Calculated properties

## Cu15Zn (P4/mmm)
r2SCAN results
Im ε_inter at ħω = 3 eV: 6.7
Im ε_inter at ħω = 5 eV: 7.2

## tetragonal indium(II) oxide (InO) (I4/mmm, no. 139)
PBEsol results
minimum optical phonon frequency ω_min at the Γ point (imaginary modes negative): 130.9 cm^-1